Within DFT (r2SCAN), a neutral Cu vacancy defect (Vac(Cu)) in CuO (P42/mmc) (Cu-rich regime) is found to have a unrelaxed formation energy of 2.77 eV and a change of net moment of 1 μB.
Within r2SCAN+rVV10, a neutral S vacancy defect (Vac(S)) in Al4CdSb4S (R3m) (S-rich regime) is found to have a unrelaxed formation energy of 4.03 eV and a change of net moment of 0.0 μB.
Within r2SCAN+rVV10, a neutral Sb vacancy defect (Vac(Sb)) in BiSb3S6 (P21/m) (lattice site 2e, (x, y, z) = (0.97, 0.25, 0.69), at the Sb-rich chemical potential) is found to have a unrelaxed formation energy of 3.63 eV.
A neutral S vacancy defect (Vac(S)) in Sc2SrS4 (Pnma) (4c site (0.38, 0.25, 0.53), under S-rich conditions) was studied in DFT (r2SCAN), where its unrelaxed formation energy equals 4.71 eV.
A neutral Hg vacancy defect (Vac(Hg)) in Zn2HgSe3 (Cc) (Hg-rich regime) was studied in r2SCAN+rVV10, where its unrelaxed formation energy equals 2.83 eV and its change of net moment equals 0.0 μB.
Within r2SCAN+rVV10, a neutral Br vacancy in GdOBr (P4/nmm) (Br-rich) is found to have a unrelaxed formation energy of 4.25 eV and a change of net moment of 1 μB.
A neutral Sr vacancy defect (Vac(Sr)) in SrSe3 (P-421m) (Sr-rich regime) was studied in r2SCAN+rVV10, where its unrelaxed formation energy equals 6.52 eV.
Within DFT (r2SCAN), a neutral In vacancy defect (Vac(In)) in In3Ir (Pnma) (Wyckoff position 8d at (0.17, 0.55, 0.86), in the In-rich limit) is found to have a unrelaxed formation energy of 1.85 eV and a change of net moment of 0.0 μB.
Within DFT (r2SCAN), a neutral O vacancy defect (Vac(O)) in ordered In1.5Ga0.5O3 (Ia-3) (O-rich regime) is found to have a unrelaxed formation energy of 4.41 eV and a change of net moment of 0.0 μB.
A neutral Sb vacancy in CuSbAs2 (I-42d) (Sb-rich) was studied in r2SCAN+rVV10 (remark: ends as As on Sb's site beside a vacancy of As), where its unrelaxed formation energy equals 2.41 eV and its change of net moment equals 0.0 μB.
A neutral Ge vacancy defect (Vac(Ge)) in Al2YGe2 (P-3m1) (Ge-rich regime) was studied in DFT (r2SCAN), where its unrelaxed formation energy equals 2.57 eV.
A neutral O vacancy in Ba7Ir6O19 (C2/m) (site 4i at 0.2 0 0.11, O-rich) was studied in DFT (r2SCAN), where its unrelaxed formation energy equals 3.26 eV and its change of net moment equals 0.0 μB.
Within DFT (r2SCAN), a neutral Sc vacancy defect (Vac(Sc)) in MgSc4O (C2/c) (Wyckoff site 8f, x = 0.11, y = 0.07, z = 0.94, Sc-rich chemical potential) is found to have a unrelaxed formation energy of 1.94 eV and a change of net moment of -3.4 μB.
A neutral N vacancy defect (Vac(N)) in CrSr2N3 (P-1) (N-rich chemical potentials, position 2i, (x, y, z) = (0.31, 0.92, 0.49)) was studied in DFT (r2SCAN), where its unrelaxed formation energy equals 3.20 eV and its change of net moment equals 1 μB.
A neutral Sr vacancy in BaSr3O4 (Cmmm) (site 4f at 0.25 0.25 0.5, Sr-rich) was studied in DFT (r2SCAN), where its unrelaxed formation energy equals 9.37 eV.
A neutral S vacancy defect (Vac(S)) in α-Tb2S3 (4c site (0.27, 0.25, 0.2), under S-rich conditions) was studied in DFT (r2SCAN), where its unrelaxed formation energy equals 3.59 eV and its change of net moment without 4f moments equals 0.0 μB.